Calculated properties

Within GGA-PBE, MnFe2Pt9 [P4/mmm] is found to have a unit cell volume (Z = 1) of 180.4 Å³.
Within MACE-MPA-0 (machine-learned potential), Mn3Co2O5 [R-3m] is found to have a unit cell volume (hexagonal axes, 30 atoms) of 331.5 Å³.
Al3 La6 Li1 Se14 [P3] was studied in r2SCAN meta-GGA, where its unit cell volume (Z = 1) equals 623.5 Å³.
Cr1 F5 Li1 [C2/c] was studied in r2SCAN+U, where its unit cell volume equals 384.7 Å³ and its number of atoms in the cell equals 28.